* C4H6I2N2Zn [Cmcm], at 0.5 GPa: sX-LDA calculated E_gap 4.61 eV
* monoclinic NaAg₂OsCl₈ [P2/m]: r²SCAN+rVV10 Fermi-level density of states 0.20 per eV per atom
* In₀.₂Ge₀.₃₇Se₀.₄₃ glass: r²SCAN+rVV10 (remark: a learned potential made the glass) mass density 5.30 g/cm^3
* Mo₃Al on Al₂O₃: r2SCAN (remark: a learned potential made the glass; this method failed a lab check: effective work function on HfO₂) effective work function 3.85 eV
* tetragonal MgHfRhIn [P4mm]: r2SCAN 5d orbital population per Hf atom (occupied states) 3.0, occupied Hf 5d band centre relative to EF -2.70 eV, 4d orbital population per Rh atom (occupied states) 8.5, occupied Rh 4d band centre relative to EF -3.12 eV, 5s orbital population per In atom (occupied states) 1.2, occupied In 5s band centre relative to EF -6.11 eV
* monoclinic Li₆Mn₂O₅F₃ [C2/m]: a test of r²SCAN+U's magnetic order (no splitting calculated) (remark: not an altermagnet) HSE06-calculated average altermagnetic (AM) splitting of opposite-spin bands 0.000 eV
* monoclinic La₃Al₄Ge₂ [C2/m]: r2SCAN cell length a 11.69 Å, b 4.331 Å, lattice parameter c 8.752 Å
* tetragonal LaYRh₂ [P4/mmm]: r2SCAN volume 21.4 Å^3/atom
* Cr₂AlC MAX phase [P6₃/mmc]: r²SCANh site-resolved spin magnetic moment of Cr 1.74 μB, site-resolved spin magnetic moment of C 0.16 μB
* t-LaNbO₄, niobium monovacancy: r²SCAN with HSE06 band edges unpaired-spin count for q = +2 1, unpaired-spin count for q = +1 0.00, unpaired-spin count for q = 0 1, unpaired-spin count for q = -1 2, unpaired-spin count for q = -2 1
* Sc4C2O [R-3m]: r2SCAN 450 nm reflectance 33 %, 550 nm reflectance 34 %, 633 nm reflectance 27 %, 650 nm reflectance 26 %
* tetragonal YInBi [I4/mmm]: r²SCAN+rVV10 L* 78, redness (a*) 3, CIE 1976 b* coordinate 3, CIELAB chroma 4
* orthorhombic AlGeS [Cmcm]: r2SCAN bulk modulus B0 18 GPa
* CuHPO3·2H2O [P21/c]: r²SCAN+rVV10 electron m* (∥ c) 7.8 m_0
* tetragonal Ti₅Mo₄Fe [P4/mmm]: PET-OMat-S (machine-learned potential) E_form -0.09 eV atom⁻¹
* trigonal Ti₁₀CuSn₇ [P3̄1m]: r2SCAN density of states at the Fermi level with spin-orbit coupling 0.67 per eV per atom
* tetragonal Ba₃NiTe₄ [I4̄m2]: r2SCAN ρ 5.43 g/cm^3, decomposition energy (negative if stable) 45 meV/atom, E_coh 4.08 eV atom⁻¹, total density of states (TDOS) at EF 0.16 per eV per atom
* monoclinic AgBi₂S₃Cl [P2₁/m], +2% isotropic strain within the (001) plane: PBE0@PBE calculated E_gap 1.78 eV
* tetragonal AgBi₄F₁₃ [I4̄]: r2SCAN E_hull 0.0 meV/atom, E_coh 3.76 eV atom⁻¹, ρ 7.91 g/cm^3, DFT+SOC formation energy -2.327 eV atom⁻¹
* BaSr2As2 [P-3m1], electrons: r²SCAN with spin–orbit coupling thermoelectric power (TEP) at 600 K with doping of 1e+18 per cubic centimetre -653 μV/K, thermoelectric power (TEP) at 600 K with doping of 1e+19 per cubic centimetre -456 μV/K, thermoelectric power (TEP) at 600 K with doping of 1e+20 per cubic centimetre -263 μV/K, thermoelectric power (TEP) at 600 K with doping of 1e+21 per cubic centimetre -104 μV/K
* FePd2Cu [P4/mmm], (110) surface, 3.8 Å film: r2SCAN near-Fermi-level density of states (DOS, window half-width ≈ 0.2 eV) 0.649 states/eV per atom, spin polarization near EF -56.88 %, largest local magnetic moment (spin contribution) 3.473 μB
* tetragonal CoAl₈ [I4/mmm]: HSE06 volume 15.0 Å^3/atom
* hexagonal CaMg₂ [P6₃/mmc], magnesium vacancy diffusion, path: the easiest that leads in all three directions: r²SCAN on a learned potential's paths activation energy for migration in all three dimensions 0.66 eV
* tetragonal ordered Sn₀.₂₅Ge₀.₇₅ (110) surface [I4̄2d], 8.3 Å thick hydrogen-passivated film: r2SCAN centre-to-centre vertical distance between the film's highest and lowest atoms other than hydrogen 6.356 Å, shortest distance between non-H atoms 2.431 Å